{"compound": "TaGaSr2O6", "space_group": "I4/m", "system": "gallium on the tantalum site, Δμ at the growth limit of lowest defect ΔH_f", "method": "r²SCAN with HSE06 band edges", "E_form (E_F at midgap) [eV]": -0.81}
{"compound": "In2SrS4", "space_group": "Fddd", "method": "r²SCAN+rVV10", "energy above the convex hull [meV/atom]": 0.0, "atomisation energy per atom [eV atom⁻¹]": 4.09, "crystal density [g cm⁻³]": 4.11}
{"compound": "Al2PdIr2CrTi2", "space_group": "P-4m2", "method": "DFT (r2SCAN)", "ε_2 at 3 eV excluding the intraband (Drude) term": 18, "ε_2 at 5 eV excluding the intraband (Drude) term": 12}
{"compound": "TbNiSO7H3", "space_group": "P212121", "method": "r²SCAN+U", "number of electrons in occupied 5d states per Tb atom": 1.1, "centroid of the occupied Tb 5d PDOS (E_VBM = 0) [eV]": -4.33, "number of electrons in occupied 3d states per Ni atom": 8.2, "centroid of the occupied Ni 3d PDOS (E_VBM = 0) [eV]": -2.45, "number of electrons in occupied 1s states per H atom": 0.3, "centroid of the occupied H 1s PDOS (E_VBM = 0) [eV]": -6.08}
{"compound": "EuKI3", "space_group": "Cmcm", "method": "hybrid DFT (HSE06)", "computed smallest direct gap [eV]": 3.12, "computed E_g^SOC [eV]": 2.83}
{"compound": "RbFr2AsCl6", "space_group": "Fm-3m", "method": "r²SCAN+rVV10 shifted to the HSE06 gap", "direct absorption onset at α = 10 μm⁻¹ [eV]": 4.44, "absorption coefficient at 589 nm from direct transitions [per μm]": 0.00, "ideal PCE at 0.5 μm absorber thickness (direct transitions only) [%]": 0.0}
{"compound": "AlLiRb2H6", "space_group": "Fm-3m", "method": "HSE06+BSE", "binding energy E_b of the lowest-energy direct exciton [eV]": 0.594, "R at 589 nm [%]": 12.42, "589 nm refractive index": 2.089}
{"compound": "Ir2RhMg3Y3", "space_group": "P-62m", "method": "DFT (r2SCAN)", "average Y Bader charge [e]": 1.62, "average Mg Bader charge [e]": 1.44, "average Rh Bader charge [e]": -3.36, "average Ir Bader charge [e]": -2.92}
{"compound": "PtS2O6F2", "space_group": "P-3", "method": "r²SCAN+rVV10", "energy above the convex hull [meV/atom]": 79, "atomisation energy per atom [eV atom⁻¹]": 4.06, "crystal density [g cm⁻³]": 4.34, "E_form (SOC) [eV atom⁻¹]": -1.225}
{"compound": "rutile TiO2", "space_group": "P42/mnm", "system": "migration of the In_Ti–V_Ti pair, 5- charge state", "method": "DFT (r2SCAN)", "remark": "The guest and the vacancy have formal charges of one sign, so they may repel, and be kept together only by the definition", "3D migration barrier [eV]": 1.76, "highest saddle-point energy for solute jumps [eV]": 1.76}
{"compound": "EuCl3", "space_group": "P21/m", "method": "r²SCAN+rVV10", "average Eu vibrational frequency ω_av [cm^-1]": 93, "average Cl vibrational frequency ω_av [cm^-1]": 170}
{"compound": "Ca6CuZn2", "space_group": "Immm", "method": "DFT (r2SCAN)", "spontaneous magnetization [T]": 0.012, "degree of spin polarisation at the Fermi energy [%]": 5}
{"compound": "IrMgY4", "space_group": "F-43m", "method": "DFT (r2SCAN)", "enthalpy of formation [eV atom⁻¹]": -0.45}
{"compound": "PtLa2As2", "space_group": "P63/mmc", "method": "r²SCAN+rVV10", "computed band gap E_g [eV]": 0.00}
{"compound": "ScAlPAs", "space_group": "R3m", "system": "+1% biaxial strain in the (11-20) plane", "method": "r²SCAN+D3(BJ)-ATM", "total energy per atom referenced to zero strain [meV/atom]": 1.843, "mean in-plane stress σ_∥ (positive = tensile) [GPa]": 1.230}
{"compound": "ordered CdTe0.75Se0.25", "space_group": "P-43m", "system": "interstitial tellurium", "method": "r²SCAN+rVV10 with HSE06 band edges", "emission linewidth at 300 K for electron capture by the +1 charge state [eV]": 0.28}
{"compound": "antiferroelectric PbZrO3(011) with a rhombohedral NiS(11-20) overlayer", "method": "r²SCAN+rVV10", "minimum distance across the interface d_min [angstrom]": 1.92, "dipole-induced potential shift at the interface [eV]": 0.594}
{"compound": "ThRh2Ge2", "space_group": "I4/mmm", "system": "dilute P solute", "method": "DFT (r2SCAN)", "remark": "it replaces Ge; with a chemical potential of -0.73 eV for the replaced atom", "E_sol relative to the pure solute element [eV]": -1.34}
{"compound": "IrScY", "space_group": "C2/m", "method": "DFT (r2SCAN)", "spectral reflectance R(λ) at 450 nm [%]": 40, "spectral reflectance R(λ) at 550 nm [%]": 40, "spectral reflectance R(λ) at 633 nm [%]": 57, "spectral reflectance R(λ) at 650 nm [%]": 58}
{"compound": "Co2Mn3", "space_group": "I4/mmm", "method": "DFT (r2SCAN)", "crystal density [g cm⁻³]": 7.75, "energy above the lowest-energy combination of other phases [meV/atom]": 41, "atomisation energy per atom [eV atom⁻¹]": 3.99, "density of states at the Fermi energy [per eV per atom]": 0.80}
{"compound": "Al6Mg9Na8SiP16", "space_group": "P1", "method": "DFT (r2SCAN)", "compression modulus [GPa]": 46}
{"compound": "Ba6Si2HBr3", "space_group": "C2/m", "method": "r²SCAN+rVV10 shifted to the HSE06 gap", "computed E_onset − E_g [eV]": 0.17, "direct absorption onset at α = 10 μm⁻¹ [eV]": 1.30, "absorption coefficient at 589 nm from direct transitions [per μm]": 27, "ideal PCE at 0.5 μm absorber thickness (direct transitions only) [%]": 11.1}
{"compound": "CuLa2N2F2", "space_group": "I4/mmm", "method": "DFT (r2SCAN)", "frequency of the highest phonon mode [cm^-1]": 534, "⟨ω_ph⟩ [cm^-1]": 239, "Debye characteristic temperature from the first moment of the phonon spectrum [K]": 458, "largest phonon band gap [cm^-1]": 0, "ZPE [meV/atom]": 44.4, "heat capacity per unit mass at constant volume and 298 K [J/g·K]": 0.377}
{"compound": "V3C2P", "space_group": "P63/mmc", "method": "DFT (r2SCAN)", "current spin polarization P (majority minus minority) [%]": 0.00, "lowest intraband plasma frequency over all polarization directions [eV]": 4.33, "highest Drude plasma frequency along any direction [eV]": 4.75, "ρλ product [10⁻¹⁶ Ω m²]": 9.1, "best-axis ρλ product [10⁻¹⁶ Ω m²]": 8.6, "resistivity × electron MFP, worst axis [10⁻¹⁶ Ω m²]": 9.4}